Computed values

Within DFT-HSE06, N on O's site in BaCu2O2 (I41/amd) (remark: further charges may be stable) is found to have an acceptor ionization energy (0/1-) of 1.25 eV and a charge-state transition level (0/1-) under the CBM of 1.33 eV.